DFT results

C17H15BrO4 (P-1) / r2SCAN+rVV10 / closest C–H contact distance 1.08 Å / closest C–O contact distance 1.21 Å / nearest-neighbour C–C distance 1.39 Å / closest C–Br contact distance 1.90 Å
Ti4CaO8 (No. 12) / r2SCAN+U / closest Ti–O contact distance 1.96 Å / closest Ca–O contact distance 2.40 Å
MoWZrO8 (No. 156) / r2SCAN+rVV10 / closest Mo–O contact distance 1.70 Å / closest W–O contact distance 1.72 Å / closest Zr–O contact distance 2.08 Å
RhSr2O5 (No. 62) / DFT-r2SCAN / closest Rh–O contact distance 1.85 Å / closest Sr–O contact distance 2.47 Å
AuPt4La2Ge3 (No. 115) / DFT-r2SCAN / closest Pt–Ge contact distance 2.41 Å / closest Pt–Au contact distance 2.66 Å / closest La–Pt contact distance 3.27 Å
HfPbNa2Cl8 (No. 10) / r2SCAN+rVV10 / closest Hf–Cl contact distance 2.45 Å / closest Na–Cl contact distance 2.67 Å / closest Pb–Cl contact distance 2.75 Å
Sn2Ag3GeTe6 (No. 12) / r2SCAN+rVV10 / closest Ag–Te contact distance 2.94 Å / closest Ge–Te contact distance 2.95 Å / closest Sn–Te contact distance 2.99 Å
Bi2Se2S (No. 160) / r2SCAN+rVV10 / closest Bi–S contact distance 2.75 Å / closest Bi–Se contact distance 2.84 Å